DFT results

moissanite-6H (SiC) by DFT (PBEsol) => unit-cell volume (Z = 6) 124.1 Å³
Co2LaMgSb2 [#164] by PET-OMat-S (machine-learned potential) => unit-cell volume (Z = 1) 121.5 Å³
Au2BaGeSeS3 [#1] by r2SCAN+rVV10 => unit-cell volume 203.0 Å³, number of atoms in the cell 8
Al4As2PSb [I-4] by r2SCAN meta-GGA => unit-cell volume (16 atoms) 380.0 Å³
PbAl3Ca8Ba4 [#8] by PET-OMat-S (machine-learned potential) => unit-cell volume 1277 Å³, number of formula units Z 2
AgNi3Al4 [#115] by DFT (PBEsol) => unit-cell volume (Z = 1) 105.4 Å³, volume per atom 13.18 Å³
Bi2SeS2 [#160] by r2SCAN+D4 => unit-cell volume (hexagonal axes) 413.2 Å³, number of formula units Z 3
antifluorite K2Te by MS2 => unit-cell volume 543.2 Å³, number of formula units Z 4